| Compound | Symmetry | System | Method | Remark | Result |
|---|---|---|---|---|---|
| Cs2AgAuCl2Br4 | I4/mmm | S substituting for Cl, 1 in 8 | HSE | - | net spin moment of the cell 1 μB |
| WPtS₃Se | Pm | - | HSE | - | calculated band gap 0.00 eV |
| Cu3Mn2O8 | P-1 | - | r2SCAN+U | - | energy above hull 190 meV/atom; density 4.72 g/cm³ |
| Sn₃As₂S₆ | P-3 | - | r2SCAN+rVV10 | - | electron density of states mass 3.1 m_e; effective density of conduction states at 300 K 1.4e+20 per cm³; distance to the next conduction band 0.00 eV; hole mass 0.26 m_e; hole density of states mass 0.25 m_e; effective density of valence states at 300 K 3.2e+18 per cm³ |
| amorphous Si2N2O | - | interstitial Fe, mean over sites | HSE | this method missed its lab check in oxides; a learned potential made the glass; often inside a band | vertical level above valence band (charge +1 to +2) 0.28 eV; vertical level below conduction band (charge +1 to +2) 4.40 eV |
| SrHfNb₂O₈ | C2/m | - | HSE | - | density 4.727 g/cm³; mean distance to the nearest neighbour 1.902 Å; lattice constant a 9.221 Å; lattice constant b 6.026 Å; lattice constant c 7.333 Å; β of the conventional cell 91.09 ° |
| Sr2CoO3Cl | P4/nmm | spins alternating (100) planes | r²SCAN | doubtful: the run may have ended in a false, metastable or unconverged electronic or spin state | net moment 0.00 μB/atom |
| MoRh2Cu | I4/mmm | - | r²SCAN | - | mean Bader basin volume (Mo) 12.9 Å³; mean Bader basin volume (Rh) 15.2 Å³; mean Bader basin volume (Cu) 11.0 Å³ |
| C6H3ONCl4 | P-1 | - | r2SCAN+rVV10 shifted to the HSE06 gap | - | refractive index at 589 nm (at 57° from a) 1.66; refractive index at 589 nm (at 40° from c) 1.79; refractive index at 589 nm (at 40° from a) 2.14 |
| trigonal BaMg₂Bi₂(10-11) on an orthorhombic Mg₂SiO₄(100) substrate | - | - | r2SCAN+rVV10 | - | work of separation 0.90 J/m²; shortest distance across 2.00 Å; interface dipole 1.28 eV |
| SrPt₃O₄ | Pm-3n | - | r²SCAN | - | states at Fermi level with spin-orbit coupling 0.13 per eV per atom |
| Sn₆SiC | P3m1 | - | optB88-vdW | without LO-TO splitting | top optical phonon 487 cm-1 |
| L12 TiRh₃ | - | - | r²SCAN | - | absorption of a small sphere in water (400 to 700 nm) 6.4 μm²/μm³; absorption of a small sphere in water (700 to 1350 nm) 2.9 μm²/μm³ |
| Ni₅Ir | C2/m | - | r2SCAN with spin–orbit coupling | - | spin magnetisation 0.84 T |
| Ta₂WCu | P4/mmm | - | r²SCAN | - | states at the Fermi level per eV per atom of its element (Ta 5d) 1.07; states at the Fermi level per eV per atom of its element (W 5d) 0.67; states at the Fermi level per eV per atom of its element (Cu 3d) 0.25 |
| MgAg₁₂Al₆ | R-3 | - | r²SCAN | - | states at the Fermi level 0.24 per eV per atom |
| natisite-type Li₂TiGeO₅ | - | - | PBE+D3 | - | energy of formation -2.38 eV/atom |
| RbNdTe₂ | R-3m | - | HSE | - | electronic permittivity 5.74; refractive index 2.39; birefringence 0.358; reflectance below the gap 0.169; electronic polarisability 22.7 Å³ per formula unit |
| cubic CoSi(110) on a bcc Cs(110) substrate, lattice match 2 | - | - | r2SCAN+rVV10 | - | work of separation 1.19 J/m²; shortest distance across 3.40 Å; contact potential 2.91 eV |
| TiMnCoGe | F-43m | - | r²SCAN | - | static permittivity 56.4 |
| Mg₄GaSi₃ | Pmm2 | - | r²SCAN | - | permittivity at 633 nm (ε1) 14; permittivity at 633 nm (ε2) 14 |
| KNa₃Ca₂Si₂S₈ | P2 | - | HSE | - | calculated band gap 4.18 eV |
| BaCuH3 | Cmc21 | - | r2SCAN shifted to the HSE06 gap | - | refractive index at 589 nm (along a) 2.52; refractive index at 589 nm (along b) 2.52; refractive index at 589 nm (along c) 2.56 |
| Cd₂GeS₄ | I-42m | - | vdW-DF-cx | - | mean electron mass 0.22 m_e |